MACE-MPA-0 (machine-learned potential) predicts that ordered W0.6Mo0.4Ru in #123 has a volume of the unit cell of 150.1 Å³, a number of atoms in the cell of 10 and a volume per atom of 15.01 Å³.

PET-MAD-S 1.6+D3(BJ) (machine-learned potential) predicts that Ba4AsSe2Cl in #10 has a unit cell volume of 286.5 Å³ and a number of formula units Z of 1.

r²SCAN predicts that BiTaK2O6 in #123 has a volume of the conventional unit cell of 135.6 Å³ and a number of formula units Z of 1.

MACE-MPA-0 (machine-learned potential) gives GeC2O6 in #21 a unit-cell volume of 193.8 Å³ and a number of formula units Z of 2.